Computed values

[r2SCAN+U] SrNiOsO6 (P312): site moments (Ni) = 1.63 μB, site moments (O) = 0.05 μB
[r2SCAN] BiZrGe2O8 (I-4m2): daylight through a 10 nm film = 80 %, width of hyperbolic range = 0.94 eV, mean interband ε2 from 800 to 2500 nm = 0.01
[r2SCAN] Mg2Re2Te5 (R-3): magnetic moment = 0.0 μB/atom
[r2SCAN] USc2NbC4 (P2/m): nearest neighbours (Nb–C) = 2.25 Å, nearest neighbours (U–C) = 2.30 Å, nearest neighbours (Sc–C) = 2.38 Å